rhombohedral BeI12Zr6 (space group R-3); r2SCAN+rVV10; volume 32.8 Å³ per atom
trigonal Cr3O16Se9Si11 (space group P-3m1); DFT-r2SCAN; net magnetic moment 0.00 μB per atom
orthorhombic NbW (space group Imma); DFT-r2SCAN; spin polarisation of the current, negative for the minority spin 0.0 %
ZrTi2SnS8 (space group Pm), sheet, 1 layer; PBE+D3(BJ); cleavage energy 0.41 J/m²